We ran r²SCAN+rVV10 on PbUTaS6 (P-31c) and found that its spacing between the uppermost valence band and the next one of like spin is 0.40 eV.

We ran r²SCAN+U on W(PO4)F (C2/c) and found that its spacing between the uppermost valence band and the next one of like spin is 0.00 eV.